DFT results

1. potassium difluorophosphate (KPO2F2) [No. 62], mobile electrons: HSE06 + spin-orbit coupling S at carrier concentration 1e+18 cm⁻³ and T = 600 K -508 μV/K, S at carrier concentration 1e+19 cm⁻³ and T = 600 K -312 μV/K, S at carrier concentration 1e+20 cm⁻³ and T = 600 K -134 μV/K
2. Ba2Y3Si2O8F5 [No. 32], mobile holes (h⁺): r2SCAN + spin-orbit coupling (remark: The holes are so heavy that they may hop rather than move in bands, which the calculation assumes) S at carrier concentration 1e+18 cm⁻³ and T = 600 K 768 μV/K, S at carrier concentration 1e+19 cm⁻³ and T = 600 K 570 μV/K, S at carrier concentration 1e+20 cm⁻³ and T = 600 K 371 μV/K, S at carrier concentration 1e+21 cm⁻³ and T = 600 K 167 μV/K
3. AgIn3P2Se2 [No. 115], mobile holes (h⁺): r2SCAN + spin-orbit coupling (remark: The undoped crystal's own electrons and holes change the coefficient by 10 μV/K or more up to 10¹⁸ per cm³ at 600 K and up to 10¹⁹ at 900 K, and the second set's often at heavier doping and lower temperature too. Those values, of which some even have their sign reversed, hang on the gap, and on giving electrons and holes the same relaxation time. r2SCAN usually makes a gap too narrow. HSE06 gives these bands a gap of 0.92 eV) S at carrier concentration 1e+18 cm⁻³ and T = 600 K 322 μV/K, S at carrier concentration 1e+19 cm⁻³ and T = 600 K 472 μV/K, S at carrier concentration 1e+20 cm⁻³ and T = 600 K 287 μV/K, S at carrier concentration 1e+21 cm⁻³ and T = 600 K 124 μV/K
4. MnAlSi [I4mm], holes: HSE06 + spin-orbit coupling S at carrier concentration 1e+18 cm⁻³ and T = 600 K 736 μV/K, S at carrier concentration 1e+19 cm⁻³ and T = 600 K 538 μV/K, S at carrier concentration 1e+20 cm⁻³ and T = 600 K 341 μV/K, S at carrier concentration 1e+21 cm⁻³ and T = 600 K 162 μV/K
5. ordered Mg0.5Zn0.5S [No. 160], mobile electrons: HSE06 + spin-orbit coupling S at carrier concentration 1e+18 cm⁻³ and T = 600 K -393 μV/K, S at carrier concentration 1e+19 cm⁻³ and T = 600 K -204 μV/K, S at carrier concentration 1e+20 cm⁻³ and T = 600 K -66 μV/K
6. ordered ZnSnSb1.5As0.5 [No. 5], mobile electrons: r2SCAN + spin-orbit coupling (remark: The undoped crystal's own electrons and holes change the coefficient by 10 μV/K or more up to 10¹⁸ per cm³ at 300 K, up to 10¹⁹ at 600 K and up to 10¹⁹ at 900 K, and the second set's often at heavier doping and lower temperature too. Those values hang on the gap, and on giving electrons and holes the same relaxation time. r2SCAN usually makes a gap too narrow. HSE06 gives these bands a gap of 0.35 eV) S at carrier concentration 1e+20 cm⁻³ and T = 600 K -99 μV/K
7. Ba2ZnO3 [No. 15], mobile holes (h⁺): r2SCAN + spin-orbit coupling S at carrier concentration 1e+18 cm⁻³ and T = 600 K 771 μV/K, S at carrier concentration 1e+19 cm⁻³ and T = 600 K 573 μV/K, S at carrier concentration 1e+20 cm⁻³ and T = 600 K 374 μV/K, S at carrier concentration 1e+21 cm⁻³ and T = 600 K 174 μV/K
8. β-silicon nitride, mobile holes (h⁺): HSE06 + spin-orbit coupling S at carrier concentration 1e+18 cm⁻³ and T = 600 K 653 μV/K, S at carrier concentration 1e+19 cm⁻³ and T = 600 K 455 μV/K, S at carrier concentration 1e+20 cm⁻³ and T = 600 K 262 μV/K, S at carrier concentration 1e+21 cm⁻³ and T = 600 K 107 μV/K
9. Ge3Te2Se [No. 164], mobile holes (h⁺): r2SCAN + spin-orbit coupling (remark: The undoped crystal's own electrons and holes change the coefficient by 10 μV/K or more up to 10¹⁸ per cm³ at 300 K, up to 10¹⁹ at 600 K and up to 10²⁰ at 900 K, and the second set's often at heavier doping and lower temperature too. Those values hang on the gap, and on giving electrons and holes the same relaxation time. r2SCAN usually makes a gap too narrow. HSE06 gives these bands a gap of 0.29 eV) S at carrier concentration 1e+18 cm⁻³ and T = 600 K 84 μV/K, S at carrier concentration 1e+19 cm⁻³ and T = 600 K 150 μV/K, S at carrier concentration 1e+20 cm⁻³ and T = 600 K 152 μV/K
10. Cd4TeS3 [R3m], electrons: r2SCAN + spin-orbit coupling (remark: The undoped crystal's own electrons and holes change the coefficient by 10 μV/K or more up to 10¹⁸ per cm³ at 300 K, up to 10¹⁹ at 600 K and up to 10¹⁹ at 900 K, and the second set's often at heavier doping and lower temperature too. Those values hang on the gap, and on giving electrons and holes the same relaxation time. r2SCAN usually makes a gap too narrow. HSE06 gives these bands a gap of 0.37 eV) S at carrier concentration 1e+18 cm⁻³ and T = 600 K -52 μV/K, S at carrier concentration 1e+19 cm⁻³ and T = 600 K -103 μV/K, S at carrier concentration 1e+20 cm⁻³ and T = 600 K -53 μV/K
11. potassium cadmium trichloride (KCdCl3) [No. 62], mobile electrons: r2SCAN + spin-orbit coupling S at carrier concentration 1e+18 cm⁻³ and T = 600 K -480 μV/K, S at carrier concentration 1e+19 cm⁻³ and T = 600 K -285 μV/K, S at carrier concentration 1e+20 cm⁻³ and T = 600 K -114 μV/K
12. ScAsS3 [No. 62], mobile electrons: HSE06 + spin-orbit coupling S at carrier concentration 1e+18 cm⁻³ and T = 600 K -645 μV/K, S at carrier concentration 1e+19 cm⁻³ and T = 600 K -446 μV/K, S at carrier concentration 1e+20 cm⁻³ and T = 600 K -246 μV/K, S at carrier concentration 1e+21 cm⁻³ and T = 600 K -35 μV/K